According to HSE06 hybrid DFT, the B 1s core level of alpha-WB in I41/amd has a core-level binding energy referenced to the Fermi level of 189.11 eV.